Calculated properties

Formula; Symmetry; System; Theory; Result; measured
Li2NdGa; Fm-3m; -; r²SCAN; enthalpy of formation -0.33 eV/atom; -
SnPbLi2S4; I-42m; -; r²SCAN; magnetization M 0.00 Bohr magnetons per atom; -
ordered MoS1.5Se0.5; Pm; ultrathin sheet, layer count 2; LDA; cleaving energy 0.34 J/m^2; -
VSbO4; P-421m; -; r²SCAN; "theoretical density 5.96 g/cm³; E_coh per atom 5.17 eV/atom"; VSbO4 (P42/mnm): density 5980 kg/m³
Fe2Ba2LiN3; C2/c; -; r²SCAN; magnetization M 0.00 Bohr magnetons per atom; -
SnCu2BaS4; Ama2; -; r²SCAN; "theoretical density 4.53 g/cm³; energy above the convex hull of competing phases -13 meV/atom; E_coh per atom 4.08 eV/atom"; SnCu2BaS4 (trigonal, P31): density 4.574 g/cm³ (single crystal, calculated from X-ray cell)
SnMg4BaAs2; R-3m; -; vdW-DF-cx; "theoretical density 3.97 g/cm³; energy above the convex hull of competing phases 18 meV/atom"; -
zinc-blende ZnSe; F-43m; +2.4% biaxial strain in the (001) plane; PET-MAD-S 1.6 (machine-learned potential); "energy relative to the unstrained structure 6.505 meV/atom; mean in-plane normal stress in the tension-positive convention 1.838 GPa"; -